First-principles data

Al₂Ga₂P₃As [Pm, monoclinic] was studied in GFN1-xTB (tight binding), where its unit cell volume equals 176.4 Å³, its number of formula units Z equals 1 and its volume per atom equals 22.05 Å³.

GaBiO₃ [P6₃/mmc, hexagonal] was studied in SevenNet-l3i5 (machine-learned potential), where its unit cell volume equals 138.7 Å³, its number of formula units Z equals 2 and its volume per atom equals 13.87 Å³.

Within r2SCAN+rVV10, Cd₂AgTlS₄ [P4̄2c, tetragonal] is found to have a unit cell volume (16 atoms) of 402.2 Å³.

AuYGe [P6₃mc, hexagonal] was studied in GGA-PBE, where its unit cell volume (Z = 2) equals 127.4 Å³ and its volume per atom equals 21.23 Å³.

Within HSE, B2 ZnLu is found to have a unit cell volume of 43.24 Å³ and a number of formula units Z of 1.

AuTa₄C₂P [P6̄m2, hexagonal] was studied in OFR2, where its unit cell volume equals 112.3 Å³ and its number of atoms in the cell equals 8.

AlAu₇ [Fm3̄m, cubic] was studied in r2SCAN+SOC, where its unit cell volume (Z = 4) equals 546.5 Å³.

CdAg₂Ca₅ [I4/mcm, tetragonal] was studied in r²SCAN, where its unit cell volume equals 973.1 Å³, its number of formula units Z equals 4 and its volume per atom equals 30.41 Å³.

Within GGA-PBEsol, SnNi₂Ba₂SbGe₄ [Amm2, orthorhombic] is found to have a unit cell volume (Z = 2) of 429.2 Å³ and a volume per atom of 21.46 Å³.

bcc Sb was studied in GGA-PBE, where its unit cell volume equals 54.06 Å³, its number of atoms in the cell equals 2 and its volume per atom equals 27.03 Å³.

AlRuW [P3₁12, trigonal] was studied in r²SCAN, where its unit cell volume equals 131.0 Å³ and its number of atoms in the cell equals 9.

NbHf₄C₄ [I4/m, tetragonal] was studied in PET-MAD-S 1.6 (machine-learned potential), where its unit cell volume (Z = 2) equals 242.0 Å³.

Be₅Li₂H₁₂ [I4̄, tetragonal] was studied in GGA-PBE, where its unit cell volume equals 327.2 Å³ and its number of atoms in the cell equals 38.

hexagonal La₂O₃ was studied in TPSS, where its unit cell volume (Z = 1) equals 82.00 Å³ and its volume per atom equals 16.40 Å³.

elpasolite Cs2KAlF6 [Fm-3m] was studied in HSE, where its unit cell volume equals 715.6 Å³, its number of formula units Z equals 4 and its volume per atom equals 17.89 Å³.

Within MACE-MPA-0 (machine-learned potential), Na₅SbO₅ [C2/m, monoclinic] is found to have a unit cell volume of 299.7 Å³ and a number of atoms in the cell of 22.

CdAcSi [Imma, orthorhombic] was studied in r²SCAN, where its unit cell volume (Z = 4) equals 319.6 Å³.

Within HSE06+D3, Cu₂SBr [I4̄2d, tetragonal] is found to have a unit cell volume (16 atoms) of 314.1 Å³.

Within r2SCAN+rVV10, IrSi₃ [P6₃mc, hexagonal] is found to have a unit cell volume (8 atoms) of 122.7 Å³.

Zn₂MgO₃ [P6₁, hexagonal] was studied in r²SCAN, where its unit cell volume (Z = 6) equals 425.5 Å³ and its volume per atom equals 11.82 Å³.

LaCN2F [Cmcm] was studied in GGA-PBEsol, where its unit cell volume (Z = 4) equals 258.1 Å³.

ReMg₂B₄F [R3̄m, rhombohedral] was studied in r²SCAN, where its unit cell volume (hexagonal axes, Z = 3) equals 233.0 Å³.

IrMgP [P6̄m2, hexagonal] was studied in DFT-LDA, where its unit cell volume (Z = 1) equals 48.18 Å³.

Within GGA-PBEsol, Cs2O [Pnnm] is found to have a unit cell volume of 189.4 Å³, a number of atoms in the cell of 6 and a volume per atom of 31.57 Å³.